r2SCAN meta-GGA predicts that GaAgIr₂ (#123) has a conventional cell volume (Z = 1) of 59.36 Å³.

r2SCAN meta-GGA gives In₂AgLiTe₄ (#121) a volume of the conventional unit cell of 536.2 Å³ and a number of atoms in the cell of 16.